crystal  space group  case  functional  result  experiment
Sn2AlLa5  I4/mcm, No. 140  -  DFT (r2SCAN)  states at the Fermi level 0.73 per eV per atom  -
Bi3O2F5  Pnma, No. 62  -  DFT (r2SCAN)  nearest neighbours (Bi–O) 2.21 Å; nearest neighbours (Bi–F) 2.31 Å  -
Bi6PbTe10  R-3m, No. 166  -  r²SCAN+rVV10  mean on site force constant (Pb) 48 N/m; mean on site force constant (Bi) 71 N/m; mean on site force constant (Te) 67 N/m  -
ZnAg2P2S6  C2/c, No. 15  -  hybrid DFT (HSE06)  calculated band gap 2.98 eV  -
PtY2Si2  C2/m, No. 12  -  DFT (r2SCAN)  states at the Fermi level 0.49 per eV per atom  -
Cu2Pt9Ni  P4/mmm, No. 123  -  DFT (r2SCAN)  states at Fermi level with spin-orbit coupling 0.85 per eV per atom; cohesive energy with spin-orbit coupling 5.00 eV/atom  -
L12 Pd3La  Pm-3m, No. 221  spin-orbit: if heavy  DFT (r2SCAN)  phonon-limited resistivity at 300 K along the best direction in r2SCAN, with any correction for spin-orbit coupling 7.87 μΩ cm; ratio of the highest to the lowest resistivity by direction in r2SCAN, with any correction for spin-orbit coupling 1.00; phonon-limited resistivity at 77 K by Ziman's formula in r2SCAN, with any correction for spin-orbit coupling 1.56 μΩ cm; rise of the phonon-limited resistivity with temperature at 300 K in r2SCAN, with any correction for spin-orbit coupling 0.346 % per K; Drude lifetime of the electrons at 300 K in r2SCAN, with any correction for spin-orbit coupling 29.2 fs; plasma energy in r2SCAN, with any correction for spin-orbit coupling 4.61 eV  -
Fm-3m K2S(110) on Ima2 Ca2Al2O5(010)  -  -  r²SCAN+rVV10 with HSE06 band edges  valence offset (film less substrate) 0.85 eV; conduction offset (film less substrate) -1.09 eV  -
ZrHfLu2N2O4  C2, No. 5  -  r²SCAN+D3(BJ)  lowest optical phonon at the zone centre (negative if imaginary) 63.70 cm⁻¹; mean electronic relative permittivity 5.495; long-wavelength refractive index (mean over directions) 2.344  -
ZnTe/Cd0.75Mg0.25Se0.9375Te0.0625, strained to ZnTe (001)  -  -  HSE06 + spin-orbit coupling  electron barrier from the first layer into the second -1.103 eV; hole barrier from the first layer into the second 0.866 eV; calculated first layer's gap 1.989 eV; calculated second layer's gap 1.752 eV  -
RhP3O9  P-1  -  DFT (r2SCAN)  elastic constant (C11) 83.1 GPa; elastic constant (C12) 9.8 GPa; elastic constant (C13) 21.0 GPa; elastic constant (C22) 48.4 GPa; elastic constant (C23) 3.6 GPa; elastic constant (C33) 72.9 GPa  -
Ba5P3  P63/mcm, No. 193  -  r²SCAN+rVV10  gap slope with pressure 13.9 meV/GPa; calculated gap slope with log volume -0.43 eV; calculated least direct gap slope with log volume -0.86 eV; log moment slope with log volume 0.03; hydrostatic bulk modulus 31.0 GPa  -
moly disilicide (MoSi2)  Pnma, No. 62  (001) slab, d_slab = 4.2 Å  DFT (LDA)  work function 4.15 eV  MoSi2 (I4/mmm): work function = 4.73 eV
Y8CoAu2  C2/m  -  DFT (r2SCAN)  elastic constant (C11) 88.4 GPa; elastic constant (C12) 34.0 GPa; elastic constant (C13) 43.5 GPa; elastic constant (C22) 96.0 GPa; elastic constant (C23) 38.0 GPa; elastic constant (C33) 89.2 GPa  -
Mn3CaCs4F12  Im-3m, No. 229  -  r²SCAN+U  energy above hull 2 meV/atom; density 4.77 g/cm³  -
Ag6MgCa12  Im-3, No. 204  -  DFT (r2SCAN)  interband ε2 (0.5 eV) 101; interband ε2 (0.75 eV) 52; interband ε2 (1 eV) 22; interband ε2 (1.25 eV) 13; interband ε2 (1.5 eV) 11; interband ε2 (2 eV) 6.6  -